First-principles data

## monoclinic Pr4Ga2O9 (praseodymium gallium oxide) (P21/c), magnesium dopant on a praseodymium site, site multiplicity 4, Wyckoff letter e, coordinates 0.17 0.62 0.57
r2SCAN with HSE06 band edges results
emission linewidth at room temperature for electron capture by the 0 charge state: 0.75 eV

## monoclinic trinickel tetraselenide, (100)-oriented surface, top layer Ni, then Se
DFT (r2SCAN) results
WF: 5.63 eV

## trigonal Y-Mg-Pd compound Y2Mg3Pd4 (P-3m1)
DFT (r2SCAN) results
ρ × λ (worst axis): 14.7 ×10⁻¹⁶ Ω m²

## tetragonal Nb-Mo-Fe compound Nb5Mo4Fe (P4/mmm)
DFT (r2SCAN) results
modulus of elasticity in shear: 71.9 GPa
elastic modulus: 194 GPa
Poisson's ratio σ: 0.35
crystallographic density D_x: 9.19 g/cm³
bulk modulus: 210 GPa
elastic anisotropy (universal index): 0.83

## orthorhombic Sr-Ag compound Sr6Ag5 (Immm)
DFT (r2SCAN) results
DOS at E_F: 0.85 per eV per atom

## trigonal Pd3V2S8 (palladium vanadium sulfide) (P-3m1), free-standing 2D crystal, 2 layers thick
HSE06+D3 results
calculated band gap E_g: 2.42 eV

## trigonal Sc-Hf-Zn compound ScHf3Zn8 (P3m1)
DFT (r2SCAN) results
magnetic moment: 0.31 Bohr magnetons per atom

## monoclinic ordered CdAs0.25P0.75 (P21)
r2SCAN+rVV10 results
crystallographic density D_x: 5.88 g/cm³
energy above the convex hull of competing phases: 25 meV/atom
E_coh per atom: 2.50 eV/atom

## tetragonal Cu4HfS4 (copper hafnium sulfide) (I-42m)
DFT (r2SCAN) results
max. EO coefficient r_ij: 3.11 pm/V
(n³r)_max: 65.9 pm/V
max. EO figure of merit n³r/ε_r (ε_r parallel to the field): 7.28 pm/V

## film of Re(0001) on Al-ended γ-LiAlO2-type LiAlO2(101)
r2SCAN+rVV10 results
remark: this method failed a lab check: a work of adhesion's change between two substrates
interfacial cleavage energy: 1.66 J/m²
W_adh (upper limit 2 × metal surface energy): 1.66 J/m²
θ_c: 119 °

## film of Mg on AlAs(001)
DFT (r2SCAN) results
interface energy: 0.05 J/m²

## trigonal ordered BeCd0.5Zn0.5S2 (P3m1)
GAM results
electron effective mass m*: 0.34 mₑ

## cubic Zr-Rh-Cu compound ZrRh2Cu (Fm-3m)
DFT (r2SCAN) results
bare intraband plasma frequency ħω_p: 4.35 eV
energy of the lowest-lying plasmon: 13.10 eV
solar absorptance at zero transmittance: 40 %
visible light transmittance of a 10 nm film: 18 %
interband ε_2 averaged over 800–2500 nm: 46

## L21 Ni2HfGa
DFT (r2SCAN) results
modulus of elasticity in shear: 38 GPa
elastic modulus: 107 GPa

## tetragonal Sc-Mg-Cu-In compound ScMgCu4In2 (P4/mmm)
DFT (r2SCAN) results
cell volume per atom: 15.9 Å^3/atom

## monoclinic (H3O)Al(H5O2)F5·2H2O (Pc)
r2SCAN+rVV10 results
Pugh ratio (K/G): 2.45
longitudinal sound velocity v_L: 5.33 km s⁻¹
transverse speed of sound: 2.74 km s⁻¹
average sound speed v_avg: 3.07 km s⁻¹
Θ_D: 459 K
minimum lattice thermal conductivity: 1.5 W m-1 K-1

## monoclinic La3AgO6 (lanthanum silver oxide) (P2/m), silver-on-lanthanum antisite defect, Wyckoff 2n, x = 0.39, y = 0.5, z = 0.23
r2SCAN with HSE06 band edges results
remark: further charges may be stable
acceptor ionization energy (1−/0): 2.07 eV
(1−/0) thermodynamic transition level below the conduction band edge: 0.40 eV

## MnZr(BO3)2 (R-3), at 600 K
r2SCAN+U results
frequency at which the normalised accumulated lattice thermal conductivity reaches 50%: 90 cm-1
frequency at which the normalised accumulated lattice thermal conductivity reaches 90%: 256 cm-1

## cubic Ca2Pt6B (calcium platinum boride) (Fm-3m)
DFT (r2SCAN) results
modulus of elasticity in shear: 50.9 GPa
elastic modulus: 139 GPa
Poisson's ratio σ: 0.36
crystallographic density D_x: 14.6 g/cm³
bulk modulus: 170 GPa
elastic anisotropy (universal index): 0.04

## GaRuO4 (P21/c)
DFT (r2SCAN) results
hull distance: 5 meV/atom
E_coh per atom: 4.88 eV/atom
crystallographic density D_x: 6.29 g/cm³

## monoclinic LiTlBiCl5 (lithium thallium bismuth chloride) (C2/c)
r2SCAN+rVV10 results
electron occupation of the 3p subshell per chlorine atom: 5.5
mean energy of the filled chlorine 3p states measured from the valence band edge: -1.70 eV

## monoclinic Na2Zn2Se3 (sodium zinc selenide) (C2/c), (010)-oriented surface
r2SCAN+rVV10 results
γ_surf: 0.41 J/m²

## orthorhombic Ti6VSb (titanium vanadium antimonide) (Amm2)
DFT (r2SCAN) results
absolute local spin moment on V including SOC: 2.05 μ_B

## Sc6SiBi2 (P-62m)
DFT (r2SCAN) results
magnetic moment: 0.43 Bohr magnetons per atom

## rhombohedral Zr-Os compound ZrOs (R-3m)
DFT (PBEsol) results
elastic stiffness coefficient c33: 353.1 GPa
elastic stiffness coefficient c44: 114.7 GPa
ω_max(Γ) of the simulation cell: 228.3 cm-1
polycrystalline Poisson's ratio ν (Hill average): 0.298
longitudinal wave velocity of the polycrystalline aggregate: 5.201 km s⁻¹
aggregate shear-wave velocity V_S: 2.791 km s⁻¹

## tetragonal Mn-Co compound Mn4Co3 (I4/mmm), neutral cobalt-site vacancy, Co-rich limit
DFT (r2SCAN) results
ΔE_f: 2.20 eV

## orthorhombic Sr2YAlS5 (strontium yttrium aluminum sulfide) (Cmc21)
DFT (r2SCAN) results
mean on-site interatomic force constant (IFC) for Sr: 72 N/m
mean on-site interatomic force constant (IFC) for Y: 152 N/m
mean on-site interatomic force constant (IFC) for Al: 193 N/m
mean on-site interatomic force constant (IFC) for S: 112 N/m

## tetragonal tungsten(VI) oxytetrafluoride (WOF4) (I4)
r2SCAN+SOC results
E_g (r2SCAN+SOC): 4.88 eV

## Ag3In (P-6m2)
DFT (PBEsol) results
calculated band gap E_g: 0.00 eV

## monoclinic ordered Cs0.5Li0.5F (C2/c)
DFT (r2SCAN) results
vib. free energy (50 K): 43 meV/atom
vib. free energy (100 K): 39 meV/atom
vib. free energy (200 K): 20 meV/atom
vib. free energy (298 K): -8 meV/atom
vib. free energy (600 K): -134 meV/atom
vib. free energy (1000 K): -359 meV/atom

## triclinic Rb2Bi(ClO4)5 (P-1)
DFT (r2SCAN) results
r2SCAN gap without SOC: 4.98 eV

## orthorhombic Sc2ZrNiAu2Al3 (Amm2)
DFT (r2SCAN) results
plasma energy ħω_p: 3.22 eV
rms band velocity at the Fermi level: 3.50 ×10⁵ m/s
resistivity–mean free path product (ρλ): 17.4 ×10⁻¹⁶ Ω m²
minimum unscreened plasma frequency: 2.29 eV
maximum plasma frequency: 4.42 eV
best-axis ρλ: 9.22 ×10⁻¹⁶ Ω m²